Formula & Space group & System & Functional & Result \\
\hline
Ga$_{5}$Rh$_{9}$Y$_{4}$ & R-3m, no. 166 & - & r²SCAN & real relative permittivity (n² − k²) at 633 nm -7.4; imaginary part of the dielectric function at 633 nm 23 \\
Cd2SnSiP4 & I-4 & Si vacancy, in the growth that favours it most & r²SCAN with HSE06 band edges & formation energy (charge +4, Fermi level at VBM) 1.44 eV; formation energy (charge +3, Fermi level at VBM) 1.41 eV; formation energy (charge +2, Fermi level at VBM) 0.90 eV; formation energy (charge +1, Fermi level at VBM) 1.06 eV; formation energy (charge 0, Fermi level at VBM) 1.53 eV; formation energy (charge -1, Fermi level at VBM) 3.25 eV \\
Cd$_{2}$YAsSe$_{2}$ & P-3m1, no. 164 & - & an optimally tuned hybrid (PBE-based) & tuned short-range Fock exchange fraction α 24.2 %; position variance ⟨r²⟩ − ⟨r⟩² of the tuning Wannier function 4.29 Å² \\
pyrite-type NiSe2 & Pa-3 & - & r²SCAN & electron density-of-states effective mass 5.2 m_0; conduction band effective density of states N$_{c}$ at 300 K 3e+20 per cm³; E(next same-spin CB) − E(lowest CB) 0.00 eV; hole effective mass 1.4 m_0; effective hole mass for density of states calculations 2.1 m_0; valence-band effective DOS at 300 K 7.9e+19 per cm³ \\